Calculated properties

When triclinic lanthanum iron rhenium oxide La<sub>5</sub>FeRe<sub>3</sub>O<sub>16</sub> in P-1 is calculated with HSE06, the calculated E<sub>g</sub> (direct) is 1.50 eV.

We ran HSE06 on trigonal CsNaB<sub>2</sub>Br<sub>8</sub> in P-3 and found that its calculated E<sub>g</sub> (direct) is 5.96 eV, its calculated band-gap energy (incl. SOC) is 5.82 eV and its calculated lowest direct bandgap including spin-orbit interaction is 5.82 eV.